Ti3Ni20B6 (Fm-3m, No. 225) by r2SCAN -> pressure dependence ∂νi/∂P of the highest-frequency vibration 4.1 cm-1/GPa, Grüneisen parameter of the highest-frequency mode 1.76, γ_min for phonon modes with ω ≥ 50 cm-1 1.4, K 246 GPa
Sc4HfAl5 (P4/mmm) by r2SCAN -> B0 88 GPa